Task: estimate the r²SCAN+U result for orthorhombic trilithium hexafluoroferrate (at 300 K).
Answer: phonon thermal conductivity in the a direction inside one 100 nm grain 1.5 W m⁻¹ K⁻¹, lattice thermal conductivity along the b axis within a single 100 nm grain 1.9 W m⁻¹ K⁻¹ and lattice contribution to the thermal conductivity along c within one grain of size 100 nm 2.1 W m⁻¹ K⁻¹

Q: What does DFT (r2SCAN) give for rhombohedral Rh₄HfSc₃ [R-3m]?
A: The ΔE_f is -1.04 eV atom⁻¹.

Task: estimate the DFT (r2SCAN) result for cubic IrNdSi(100) surface [P2₁3] (outermost layer Ir, subsurface Nd).
Answer: isotropic surface stress f (tensile positive) 0.7 N/m

Task: estimate the DFT (r2SCAN) result for inverse Heusler Mn2NiGa [F-43m].
Answer: CIELAB lightness 71, a* (CIELAB colour) 2, CIELAB b* -3 and CIELAB chroma C* 4

Task: estimate the r²SCAN+rVV10 result for triclinic Sn₃Ca₅S₁₁ [P-1].
Answer: calculated band-gap energy 2.42 eV

Q: What does DFT (r2SCAN) give for hexagonal Bi₂CoSc₆ [P-62m]?
A: The Im ε_inter at ħω = 0.5 eV is 35, the Im ε_inter at ħω = 0.75 eV is 28, the Im ε_inter at ħω = 1 eV is 25, the Im ε_inter at ħω = 1.25 eV is 22, the Im ε_inter at ħω = 1.5 eV is 20 and the Im ε_inter at ħω = 2 eV is 16.

Task: estimate the r²SCAN+U result for monoclinic In₂FeMnCu₂O₈ [P2₁/m].
Answer: mean atomic volume 11.7 A^3/atom

Task: estimate the r²SCAN with spin–orbit coupling result for tetragonal GaInMgTe₄ [I-4].
Answer: intrinsic Seebeck coefficient at 900 K -63 uV/K

Task: estimate the DFT (r2SCAN) result for rhombohedral titanium [R-3m].
Answer: average Bader volume of Ti 17.2 Å3

Task: estimate the DFT (r2SCAN) result for orthorhombic Co₂SiB₂ [Immm] (remark: the magnetic order is undecided).
Answer: largest atom-resolved magnetic moment 0.41 μ_B, magnetisation μ_0M 0.00 T, abs(P(E_F)) 0.00 % and min(E_non-FM) − E_FM -1 meV per magnetic atom

Task: estimate the DFT (r2SCAN) result for orthorhombic nickel monogermanide [Pnma] (-2% biaxial strain in the (001) plane).
Answer: lowest Γ-point phonon frequency excluding acoustic modes (imaginary reported as negative) 105.9 cm⁻¹

Task: estimate the hybrid DFT (HSE06) result for tetragonal Zn₅Pd₄Rh [P4/mmm] (remark: doubtful: it includes the strain energy of another functional's geometry).
Answer: ΔE_f -0.70 eV atom⁻¹

Q: What does DFT (r2SCAN) give for rhombohedral YSr₂AsO₆ [R-3]?
A: The absolute value of eQV_zz/h at the oxygen nucleus is 5.51 MHz and the frequency of the uppermost O NQR line is 1.65 MHz.

Task: estimate the r²SCAN+rVV10 result for monoclinic La₃CTe [P2₁/m].
Answer: modulus of rigidity 25.8 GPa, Young's modulus of elasticity 66.7 GPa, Poisson's ratio 0.29, crystallographic density D_x 6.18 g/cm^3, bulk modulus (K) 52.6 GPa and universal anisotropy index A^U 0.94

Task: estimate the LDA (VWN) result for trigonal Nb₄Ti₂C₃ [P-3m1].
Answer: density of states within about 0.2 eV of the Fermi energy 0.892 states/eV per atom

Q: What does DFT (r2SCAN) give for crystalline Ru on amorphous HfSiO4 with 2 O/nm² between them (remark: a learned potential made the glass)?
A: The work function of the separated electrode is 5.261 eV and the unrelaxed interfacial separation energy per unit area is 0.989 J m-2.

Q: What does DFT (r2SCAN) give for Cu2ZrTe2S [C2/m]?
A: The 5p orbital population per Te atom (occupied states) is 4.5, the centre of gravity of the occupied Te 5p states with respect to the top of the valence band is -3.31 eV, the 3p orbital population per S atom (occupied states) is 4.7 and the centre of gravity of the occupied S 3p states with respect to the top of the valence band is -4.37 eV.

Task: estimate the DFT (r2SCAN) result for orthorhombic IrScSi [Pnma].
Answer: crystallographic density D_x 9.23 g/cm^3, decomposition energy ΔE_d (compound minus competing phases) -116 meV/atom, cohesive energy E_c 6.51 eV atom⁻¹ and D(E_F) 0.26 per eV per atom

Task: estimate the r²SCAN+rVV10 result for monoclinic PbCa₂SrCl₈ [P2/m].
Answer: mean atomic volume 29.5 A^3/atom

Q: What does r²SCAN+U give for triclinic Fe₇Ca₃Si₆O₂₄ [P1]?
A: The elastic modulus c24 is 0.5 GPa, the elastic modulus c25 is -0.5 GPa, the elastic modulus c26 is 7.6 GPa, the elastic modulus c34 is -0.4 GPa, the elastic modulus c35 is 0.0 GPa and the elastic modulus c36 is -5.9 GPa.

Task: estimate the HSE06 with spin–orbit coupling result for Al₀.₅₆₂₅Ga₀.₄₃₇₅As₀.₆₈₇₅Sb₀.₃₁₂₅/Al₀.₁₂₅Ga₀.₈₇₅As₀.₈₁₂₅Sb₀.₁₈₇₅, pseudomorphic on GaP₀.₅Sb₀.₅(001).
Answer: conduction-band edge of Al₀.₁₂₅Ga₀.₈₇₅As₀.₈₁₂₅Sb₀.₁₈₇₅ above that of Al₀.₅₆₂₅Ga₀.₄₃₇₅As₀.₆₈₇₅Sb₀.₃₁₂₅ -0.455 eV, valence-band edge of Al₀.₅₆₂₅Ga₀.₄₃₇₅As₀.₆₈₇₅Sb₀.₃₁₂₅ above that of Al₀.₁₂₅Ga₀.₈₇₅As₀.₈₁₂₅Sb₀.₁₈₇₅ -0.050 eV, calculated energy gap of Al₀.₅₆₂₅Ga₀.₄₃₇₅As₀.₆₈₇₅Sb₀.₃₁₂₅ 1.565 eV and calculated energy gap of Al₀.₁₂₅Ga₀.₈₇₅As₀.₈₁₂₅Sb₀.₁₈₇₅ 1.061 eV

Task: estimate the DFT (r2SCAN) result for trigonal TcTlLiF₆ [P-31c].
Answer: Tc-site V_zz 1.68 ×10²¹ V/m², Tc-site field-gradient asymmetry parameter 0.00, absolute value of eQV_zz/h at the technetium nucleus 5.25 MHz, frequency of the uppermost Tc NQR line 0.874 MHz, F-site V_zz 10.2 ×10²¹ V/m² and F-site field-gradient asymmetry parameter 0.20

Q: What does DFT (r2SCAN) give for orthorhombic ordered Sn₀.₈₇₅Ge₀.₁₂₅O₂ [Immm]?
A: The one-dimensional rms displacement of Sn atoms at 298 K is 0.054 Å, the one-dimensional rms displacement of Ge atoms at 298 K is 0.057 Å and the one-dimensional rms displacement of O atoms at 298 K is 0.073 Å.

Task: estimate the AM05 result for CsCl-type cobalt monoaluminide (+1% biaxial strain in the (111) plane).
Answer: mean atomic volume 11.4 A^3/atom